Calculated properties

Task: estimate the HSE06 hybrid DFT result for Ba2GeS5 (Cm).
Answer: calculated least direct gap 2.60 eV and calculated band gap with spin-orbit coupling 2.50 eV

Q: What does HSE06 with spin–orbit coupling give for mobile holes (h⁺) in SrZrP2O8 (P-1)?
A: The highest power factor over relaxation time (300 K) is 6.5 ×10¹⁰ W/(m K² s), the highest power factor over relaxation time (600 K) is 13 ×10¹⁰ W/(m K² s) and the highest power factor over relaxation time (900 K) is 15 ×10¹⁰ W/(m K² s).

Task: estimate the HSE06 hybrid DFT result for hafnium incorporated on the aluminum site (Hf_Al) in amorphous Al28.57Mg14.29O57.14 (mean value for the sites sampled) (remark: this method failed its lab check; a learned potential made the glass).
Answer: transition level above valence band (+1/0) 4.98 eV, transition level below conduction band (+1/0) 0.19 eV, transition level above valence band (0/-1) 4.78 eV, transition level below conduction band (0/-1) 0.40 eV, transition level above valence band (+1/-1) 4.88 eV and transition level below conduction band (+1/-1) 0.30 eV

Task: estimate the HSE06 with spin–orbit coupling result for mobile holes (h⁺) in AgK2Sb (Cmcm).
Answer: Seebeck coefficient at 900 K (doping 1e+18 per cm³) 805 μV/K, Seebeck coefficient at 900 K (doping 1e+19 per cm³) 606 μV/K, Seebeck coefficient at 900 K (doping 1e+20 per cm³) 409 μV/K and Seebeck coefficient at 900 K (doping 1e+21 per cm³) 216 μV/K

Measurements on ZrB2 (P6/mmm) find a work function of 3.7 eV (probably effective work function, thermionic emission).
Q: What does r2SCAN meta-GGA give for AlB2-type ZrB2 (10-12) (P6/mmm)?
A: The work function is 3.85 eV.

Q: What does HISS give for Hf2ZrIn (P4/mmm)?
A: The lowest optical phonon at the zone centre (negative if imaginary) is 87.41 cm⁻¹.

Task: estimate the r2SCAN meta-GGA result for Mg6In5Sb (P2/m).
Answer: width of hyperbolic range 0.00 eV and mean interband ε2 from 800 to 2500 nm 50

Task: estimate the r2SCAN meta-GGA result for CuPd12Mg3 (P4/mmm).
Answer: states at the Fermi level 0.95 per eV per atom

Task: estimate the r2SCAN meta-GGA result for BiPd2Te (Pbcm).
Answer: width of hyperbolic range 0.00 eV and mean interband ε2 from 800 to 2500 nm 62

Q: What does r2SCAN+U give for AlMn2O4 (Pnma)?
A: The electron density of states mass is 1.9 m_e, the effective density of conduction states at 300 K is 6.7e+19 per cm³, the distance to the next conduction band of its spin is 0.55 eV, the hole mass is 3.5 m_e, the hole density of states mass is 7.0 m_e and the effective density of valence states at 300 K is 4.6e+20 per cm³.

Task: estimate the r2SCAN meta-GGA result for CdGeO3 perovskite (Pnma).
Answer: mean phonon frequency (Cd) 139 cm-1, mean phonon frequency (Ge) 264 cm-1 and mean phonon frequency (O) 442 cm-1

Q: What does r2SCAN meta-GGA give for Zn2MnN3 (Cmc21)?
A: The Neel temperature is 63 K, the mean field temperature is 234 K and the Curie Weiss temperature is 190 K.